Calculated properties

potassium copper iron chloride K3Cu2FeCl9 [P-3m1, trigonal] by r2SCAN+U -> μ_Cu -0.25 μ_B, μ_Fe 3.96 μ_B
C22H32CoN2O10 [P1, triclinic] by r2SCAN+rVV10 -> μ_Co 2.56 μ_B